Simulation summary

derived from r2SCAN, and from the RPA on the lowest face (on RPBE's orbitals, with r2SCAN's relaxation) predicts that ilmenite-type ZnTiO3 in R-3 has a Griffith toughness by the RPA of 0.478 MPa √m.
r2SCAN+SOC gives K3BaCu7S6 in C2/m (remark: The undoped crystal's own electrons and holes change the coefficient by 10 μV/K or more up to 10¹⁸ per cm³ at 300 K, up to 10¹⁹ at 600 K and up to 10²⁰ at 900 K, and the second set's often at heavier doping and lower temperature too. Those values, of which some even have their sign reversed, hang on the gap, and on giving electrons and holes the same relaxation time. r2SCAN usually makes a gap too narrow. HSE06 gives these bands a gap of 1.12 eV) a undoped conductivity over relaxation time (300 K) of 0.0071 ×10¹⁸ per Ω m s, a undoped conductivity over relaxation time (600 K) of 0.38 ×10¹⁸ per Ω m s and a undoped conductivity over relaxation time (900 K) of 1.7 ×10¹⁸ per Ω m s.
r2SCAN gives Sc2TiPd3 intermetallic in No. 65 a volume of 17.3 Å³ per atom.
LDA gives Cu2 O5 S2 Sc2 Sr3 in No. 139 a computed band gap of 2.00 eV. Measurements on it find a band gap of 3.14 eV (undoped).
r2SCAN+rVV10 predicts that the yttrium scandium telluride YScTe2 in No. 160 has a states at the Fermi level of 0.38 per eV per atom.
MACE-MPA-0 (machine-learned potential) gives C1 Si7 in No. 38 (shear strain of +2.25% between the [100] and [001] directions) a lowest optical phonon at the zone centre (negative if imaginary) of 104.0 cm⁻¹.
r2SCAN+rVV10 gives cubic GaAs(110) on a cubic CuBr(110) substrate a work of separation of 0.91 J/m², a shortest distance across of 2.29 Å and an interface dipole of -0.14 eV.
r2SCAN gives TaNbCu3Al3 in P4mm (+3% biaxial strain in the (001) plane, other dimensions held) (remark: without LO-TO splitting) a highest zone-center phonon of 308 cm⁻¹.
r2SCAN predicts that VIr3 on AlGaN2(10-10) has an interface energy of 2.35 J/m².
r2SCANh gives the magnesium zinc oxide Mg2ZnO3 in No. 47 a computed smallest direct gap of 4.329 eV.
r2SCAN+rVV10 gives F2 Nb1 S2 in No. 2 an elastic constant (C44) of 12.4 GPa, an elastic constant (C55) of 6.4 GPa, an elastic constant (C66) of 72.2 GPa, an elastic constant (C14) of -0.9 GPa, an elastic constant (C15) of 1.1 GPa and an elastic constant (C16) of 0.2 GPa.
r2SCAN predicts that the cesium nickel sulfide Cs2Ni3S4 in No. 69 has a highest phonon frequency of 375 cm-1, a mean phonon frequency of 199 cm-1, a Debye temperature of the mean phonon frequency of 382 K, a widest phonon gap of 16 cm-1, a zero point energy of 37.0 meV/atom and an isochoric specific heat at 298 K of 0.357 J/(g K).